First-principles data

Compound; Symmetry; Method; Result
CeIrCoSi2; I-4m2; DFT (PBEsol); "cell volume V 156.5 Å³; number of atoms in the cell 10"
emplectite CuBiS2; -; PET-OMAD-S (machine-learned potential); cell volume V (Z = 4) 338.9 Å³